First-principles data

DFT (r2SCAN) run on AgCoCuNi3Sn2 [Pm, monoclinic] (remark: another spin order may be lower) finished: net magnetic moment = 1.81 μB/formula unit
DFT (r2SCAN) run on NdNiSi2 [Cmcm, orthorhombic] (remark: 4f moments left out) finished: net magnetic moment = 0.00 μB/formula unit
r2SCAN+rVV10 run on W2Te3 [P-1] finished: net magnetic moment = 0.00 μB/formula unit
DFT (r2SCAN) run on GeNiU [Imm2, orthorhombic] finished: net magnetic moment = 0.00 μB/formula unit
DFT (r2SCAN) run on Ge2Li [F-43m, cubic] finished: net magnetic moment = 0.00 μB/formula unit
r2SCAN+rVV10 run on Sc2Be3C3 [P63/mmc] finished: net magnetic moment = 0.00 μB/formula unit
PBEsol+SOC run on Heusler DyPd2Sn (remark: other calculations of this phase find no net moment) finished: net magnetic moment = 4.70 μB/formula unit
DFT-LDA run on Fe3Mn [Pmma, orthorhombic] (remark: another spin order may be lower) finished: net magnetic moment = 6.78 μB/formula unit
DFT (r2SCAN) run on W3Al2C [P4132] finished: net magnetic moment = 0.00 μB/formula unit
r2SCANh run on Ca8CsGa8GeO42Si6Ta3 [P1, triclinic] finished: net magnetic moment = 0.00 μB/formula unit
PBE+U run on GaLiO4V [C2/c, monoclinic] finished: net magnetic moment = 0.00 μB/formula unit
r2SCAN+rVV10 run on CuGaSeTe [Cc, monoclinic] finished: net magnetic moment = 0.00 μB/formula unit